DFT results

1. Sr5Ag2Ga (I4/mcm): r2SCAN meta-GGA C11 39.2 GPa, C12 20.1 GPa, C13 18.3 GPa, C33 33.5 GPa, C44 11.4 GPa, C66 15.6 GPa
2. Sr8In2P (C2/m): r2SCAN meta-GGA C11 23.1 GPa, C12 14.7 GPa, C13 14.7 GPa, C22 30.4 GPa, C23 10.6 GPa, C33 22.2 GPa
3. Sr4Sb2S (Cmce): r2SCAN+rVV10 C11 55.9 GPa, C12 12.9 GPa, C13 27.3 GPa, C22 63.0 GPa, C23 31.4 GPa, C33 61.4 GPa
4. Ag3Au2 (Immm): r2SCAN meta-GGA C44 42.3 GPa, C55 16.7 GPa, C66 42.3 GPa
5. Cs5Hg19 (I4/m): r2SCAN meta-GGA C16 -0.4 GPa
6. BaLuCo4O7 (Pna21): r2SCAN+U C11 195 GPa, C12 107 GPa, C13 92.0 GPa, C22 178 GPa, C23 95.1 GPa, C33 188 GPa
7. Sr5CaS6 (C2/m): r2SCAN+rVV10 C44 45.7 GPa, C55 45.9 GPa, C66 37.0 GPa, C15 -12.4 GPa, C25 12.2 GPa, C35 -0.1 GPa
8. Rb2Sn(OH)6 (R-3): r2SCAN meta-GGA C11 48.1 GPa, C12 18.6 GPa, C13 27.4 GPa, C33 44.8 GPa, C44 19.9 GPa, C14 8.2 GPa
9. NbNi2Pt6 (C2/m): r2SCAN meta-GGA C44 129 GPa, C55 94.3 GPa, C66 115 GPa, C15 5.7 GPa, C25 -1.5 GPa, C35 11.6 GPa
10. RbZn4(BO3)3 (P2/c): r2SCAN meta-GGA C44 27.5 GPa, C55 28.1 GPa, C66 23.3 GPa, C15 20.3 GPa, C25 3.6 GPa, C35 23.9 GPa
11. BaPb3 (R-3m): r2SCAN meta-GGA C11 52.4 GPa, C12 21.3 GPa, C13 21.4 GPa, C33 57.2 GPa, C44 17.4 GPa, C14 -1.4 GPa
12. CsEuPSe4 (P21/m): r2SCAN+rVV10 C46 -4.7 GPa